[PET-OMat-S (machine-learned potential)] BaZnBiH (space group P3m1): Hill-averaged shear modulus GH = 23.29 GPa, isotropic Young's modulus in the Voigt–Reuss–Hill (VRH) scheme = 57.22 GPa, elastic constant C11 = 80.48 GPa, elastic constant C12 = 22.69 GPa, elastic constant C13 = 18.51 GPa, elastic constant C33 = 47.12 GPa
[PBEsol] trigonal Sn₃As₂S₆ (space group No. 147): volume = 25 Å³ per atom
[derived from r2SCAN and from the RPA on formation and cohesion (on r2SCAN's orbitals)] hexagonal GaZr₂N (space group No. 194): RPA–DFT formation energy discrepancy = 0.049 eV atom⁻¹
[r2SCAN+rVV10] orthorhombic GaY₂(210) surface (space group No. 62): WF = 3.6 eV
[r2SCAN with HSE06 band edges] orthorhombic Al₂Sr₂O₅ (space group No. 46), N at the O position (N_{O}), Wyckoff position 8c at (0.14, 0.05, 0.49), growth conditions giving the defect its lowest formation energy: E_form (EF at midgap) = 1.59 eV
[r2SCAN+D4] triclinic C₂₄H₁₂Cl₄N₄O₂S₈ (space group No. 2): average DOS within approximately ±0.4 eV of the Fermi level = 0.078 states/eV per atom
[r2SCAN] monoclinic Bi₂Pd₈Sc (space group No. 12): average Sc Bader charge = 1.68 e, average Pd Bader charge = -0.34 e, average Bi Bader charge = 0.54 e
[LDA] Ag₄Mg₂Sr, thin film exposing the (100) face, thickness: approx. 11 Å, indexing: ordered cell, substitution: Au for outermost Ag: WF = 4.1 eV